First-principles data

Crystal & Symmetry & Case & Method & Remark & Result \\
\hline
Pt₂CuGa₃ & R-3c, #167 & neutral copper antisite on the gallium site, 24 atoms per supercell & r2SCAN meta-GGA & - & average displacement of first-nearest-neighbor atoms away from the defect site -0.002 Å; max. displacement of host atoms 0.062 Å \\
Pd₂F₅ & P-1, #2 & neutral fluorine vacancy (site 5 of 5), 28 atoms per supercell & r2SCAN meta-GGA & - & average displacement of first-nearest-neighbor atoms away from the defect site -0.097 Å; max. displacement of host atoms 0.259 Å \\
YAuSi & P31m & neutral Y vacancy, 27-atom cell & r2SCAN meta-GGA & - & average displacement of first-nearest-neighbor atoms away from the defect site -0.068 Å; max. displacement of host atoms 0.385 Å \\
HgZn₄Te₅ & I-4m2, #119 & neutral zinc vacancy (site 1 of 2), 30 atoms per supercell & r2SCAN meta-GGA & - & average displacement of first-nearest-neighbor atoms away from the defect site -0.093 Å; max. displacement of host atoms 0.121 Å \\
SrPt₃Ga₂ & P6/mmm, #191 & neutral gallium vacancy, 36 atoms per supercell & r2SCAN meta-GGA & - & average displacement of first-nearest-neighbor atoms away from the defect site -0.017 Å; max. displacement of host atoms 0.147 Å \\
Sc₂Rh₆B & Fm-3m, #225 & neutral boron vacancy, 36 atoms per supercell & r2SCAN meta-GGA & - & average displacement of first-nearest-neighbor atoms away from the defect site -0.095 Å; max. displacement of host atoms 0.095 Å \\
SrLaCuSe₃ & P-1, #2 & neutral copper vacancy, 36 atoms per supercell & r2SCAN meta-GGA & - & average displacement of first-nearest-neighbor atoms away from the defect site 0.035 Å; max. displacement of host atoms 0.195 Å \\
BiAlF₆ & R-3, #148 & neutral aluminum vacancy, 32 atoms per supercell & r2SCAN meta-GGA & - & average displacement of first-nearest-neighbor atoms away from the defect site 0.282 Å; max. displacement of host atoms 0.284 Å \\
RhCu & P4/nmm, #129 & neutral copper antisite on the rhodium site, 32 atoms per supercell & r2SCAN meta-GGA & - & average displacement of first-nearest-neighbor atoms away from the defect site -0.013 Å; max. displacement of host atoms 0.023 Å \\
Hf₃Pd₄ & R-3, #148 & neutral hafnium antisite on the palladium site (14-fold site), 28 atoms per supercell & r2SCAN meta-GGA & - & average displacement of first-nearest-neighbor atoms away from the defect site -0.004 Å; max. displacement of host atoms 0.171 Å \\
La₂Au₄Al₃Si & P-4m2, #115 & neutral silicon antisite on the gold site (site 1 of 3), 30 atoms per supercell & r2SCAN meta-GGA & - & average displacement of first-nearest-neighbor atoms away from the defect site 0.039 Å; max. displacement of host atoms 0.040 Å \\
Fe3Ir & P4/mmm & neutral Ir-on-Fe antisite (next to 4 Fe and 4 Ir), 32-atom cell & DFT (PBEsol) & - & average displacement of first-nearest-neighbor atoms away from the defect site 0.060 Å; max. displacement of host atoms 0.083 Å \\
Pb₄S₃Te & Cm, #8 & neutral sulfur vacancy (4-fold site), 32 atoms per supercell & r2SCAN+rVV10 & - & average displacement of first-nearest-neighbor atoms away from the defect site -0.178 Å; max. displacement of host atoms 0.356 Å \\
Sc2IrAg & Fm-3m & neutral Sc vacancy, 32-atom cell & r2SCAN meta-GGA & - & average displacement of first-nearest-neighbor atoms away from the defect site 0.002 Å; max. displacement of host atoms 0.101 Å \\
Nb₂Ti₃C₅ & R-3m, #166 & neutral titanium vacancy (site 1 of 2), 40 atoms per supercell & r2SCAN meta-GGA & doubtful: the cell's symmetry or starting geometry may have kept it from a lower structure & average displacement of first-nearest-neighbor atoms away from the defect site 0.068 Å; max. displacement of host atoms 0.074 Å \\
HfRh₄NiZn₂ & P4/mmm, #123 & neutral zinc antisite on the rhodium site, 32 atoms per supercell & r2SCAN meta-GGA & - & average displacement of first-nearest-neighbor atoms away from the defect site 0.003 Å; max. displacement of host atoms 0.042 Å \\
Mg5Pd & P31m & neutral Mg vacancy (next to 10 Mg and 2 Pd), 72-atom cell & r2SCAN meta-GGA & - & average displacement of first-nearest-neighbor atoms away from the defect site -0.058 Å; max. displacement of host atoms 0.320 Å \\
Sn3Sb4 & P-43m & neutral Sn vacancy, 28-atom cell & DFT (PBEsol) & - & average displacement of first-nearest-neighbor atoms away from the defect site -0.572 Å; max. displacement of host atoms 0.638 Å \\
PtAu₃In₂ & C2/m, #12 & neutral gold vacancy (12-fold site), 36 atoms per supercell & DFT (PBEsol) & - & average displacement of first-nearest-neighbor atoms away from the defect site -0.108 Å; max. displacement of host atoms 0.514 Å \\
Sc₂V₂Ge₂N & I4/mmm, #139 & neutral germanium vacancy, 35 atoms per supercell & r2SCAN meta-GGA & - & average displacement of first-nearest-neighbor atoms away from the defect site 0.112 Å; max. displacement of host atoms 0.245 Å \\
Ag₃Al₅ & P4mm, #99 & neutral aluminum vacancy (site 1 of 5), 32 atoms per supercell & r2SCAN meta-GGA & - & average displacement of first-nearest-neighbor atoms away from the defect site -0.038 Å; max. displacement of host atoms 0.083 Å \\
W₂Mo₂Se₃Te₅ & P3m1, #156 & neutral tellurium vacancy (site 1 of 5), 36 atoms per supercell & r2SCAN+rVV10 & - & average displacement of first-nearest-neighbor atoms away from the defect site -0.013 Å; max. displacement of host atoms 0.088 Å \\
CuGaSi₂O₆ & R3, #146 & neutral gallium antisite on the copper site, 40 atoms per supercell & r2SCAN meta-GGA & - & average displacement of first-nearest-neighbor atoms away from the defect site 0.063 Å; max. displacement of host atoms 0.131 Å \\
Ca₅Pd₂Ge & Fmmm, #69 & neutral calcium vacancy (site 1 of 3), 32 atoms per supercell & r2SCAN meta-GGA & - & average displacement of first-nearest-neighbor atoms away from the defect site 0.143 Å; max. displacement of host atoms 0.212 Å \\
SnGeSi₆ & P3m1, #156 & neutral germanium vacancy, 32 atoms per supercell & r2SCAN meta-GGA & - & average displacement of first-nearest-neighbor atoms away from the defect site -0.018 Å; max. displacement of host atoms 0.261 Å \\
SnSSe & P3m1, #156 & neutral selenium antisite on the sulfur site (site 3 of 4), 36 atoms per supercell & r2SCAN+D3(BJ) & doubtful: the result may have an error that comes from the set-up or the analysis & average displacement of first-nearest-neighbor atoms away from the defect site 0.040 Å \\